Computed values

DD-RSH-CAM predicts that Tm2YSiO5N [Cmc2_1, #36] (remark: 4f levels left out) has a calculated energy gap of 6.11 eV. r²SCAN gives ZrTa14Nb [Cmmm] a formation enthalpy of 0.04 eV per atom. HISS predicts that La4SnSe3 (lanthanum tin selenide) [I4/mmm, #139] (+1.6% uniaxial strain along [100]) has an electronic DOS in a window of about ±0.2 eV centered on the Fermi energy of 0.334 states/eV per atom, a strain energy of 3.523 meV atom⁻¹ and an axial stress under uniaxial loading (tensile positive) of 2.285 GPa. r²SCAN predicts that SrMg2CrN4 (strontium magnesium chromium nitride) [Pmn2_1, #31] has an atomic volume of 13.6 A^3/atom. r²SCAN gives Sr7Re4O19 [C2/m] a Pugh's ductility index (B/G) of 1.94, a P-wave velocity VP of 5.28 km/s, a vt of 2.92 km/s, a mean acoustic wave velocity of 3.25 km/s, a ΘD of 411 K and a minimum lattice thermal conductivity of 1.1 W/(m·K). r²SCAN predicts that intermetallic HfIr2Cu [P4/mmm, #123] has a ρλ product along the least favorable axis of 19.9 ×10⁻¹⁶ Ω m². r²SCAN+rVV10 gives Sr4GeTe5 [I4, #79] a mean vibrational wavenumber of the Sr sublattice of 108 cm-1, a mean vibrational wavenumber of the Ge sublattice of 86 cm-1 and a mean vibrational wavenumber of the Te sublattice of 88 cm-1. r²SCAN gives a neutral v_{Ni} center in Ni9Al6Si10 (nickel aluminum silicide) [Imm2, #44] a change in total supercell magnetisation on introducing a vacancy of 0.00 Bohr magnetons. r²SCAN predicts that CaLa [P-3m1] has a reflectance at 450 nm of 58 %, a reflectance at 550 nm of 64 %, a reflectance at 633 nm of 62 % and a reflectance at 650 nm of 62 %. GGA-PBEsol gives intermetallic CeCdTl [P6_3/mmc, #194] a resistivity ρ at 300 K of 120.0 μΩ-cm. r²SCAN gives CuAlSeS [Cc, #9] an orientation-averaged linear CTE (100 K) of 4.1 ×10⁻⁶ K⁻¹, an orientation-averaged linear CTE (200 K) of 7.4 ×10⁻⁶ K⁻¹, an orientation-averaged linear CTE (300 K) of 8.7 ×10⁻⁶ K⁻¹, an orientation-averaged linear CTE (400 K) of 9.2 ×10⁻⁶ K⁻¹, an orientation-averaged linear CTE (500 K) of 9.4 ×10⁻⁶ K⁻¹ and an orientation-averaged linear CTE (700 K) of 9.7 ×10⁻⁶ K⁻¹. r²SCAN+rVV10 predicts that P4/nmm WO3(001) on R-3m NaN3(01-12) has a work of separation of 0.52 J/m^2, a shortest interatomic distance across the interface of 2.23 Å and an interfacial dipole energy of 1.65 eV.